Pb₂HgI₂Cl₂ (Cm); PBEsol; mean electronic relative permittivity 5.859; long-wavelength refractive index (mean over directions) 2.421
strontium nickel sulfide SrNi₂S₃ (P4₁2₁2); r²SCAN; bulk modulus 60 GPa
yttrium bismuth selenide YBiSe₃ (P2₁/m), substitutional zirconium on the yttrium site, Δμ at the growth limit of lowest defect ΔHf; r²SCAN+rVV10 with HSE06 band edges; formation energy with Fermi level at valence band top (charge +1) -0.83 eV; formation energy with Fermi level at valence band top (charge 0) 0.94 eV
C7H3NO4Zn (Pna21); r²SCAN+rVV10; quadrupole coupling size (N) 3.18 MHz; highest NQR line (N) 2.47 MHz
Cr(N₂H₅)₂(SO₄)₂ (chromium(II) hydrazinium sulfate) (P1̄); r²SCAN+rVV10; mean on site force constant (Cr) 223 N/m; mean on site force constant (N) 893 N/m; mean on site force constant (H) 260 N/m; mean on site force constant (S) 1206 N/m; mean on site force constant (O) 348 N/m
Si₂Se₃S (Cm); r²SCAN and r²SCAN+rVV10; refractive indices for light polarised (at θ = 8° from z and φ = 180° from x) 1.944; refractive indices for light polarised (at θ = 82° from z and φ = 0° from x) 2.046; refractive indices for light polarised (along b) 2.383
Ca₃AgSn₁₂ intermetallic (P4/mmm); r²SCAN; states at the Fermi level 0.37 per eV per atom
rubidium thorium plutonium sulfide Rb₃ThPu₂S₆ (C2/m); r²SCAN+rVV10; mean Bader charge (Rb) 0.79 e; mean Bader charge (Th) 2.32 e; mean Bader charge (Pu) 1.69 e; mean Bader charge (S) -1.35 e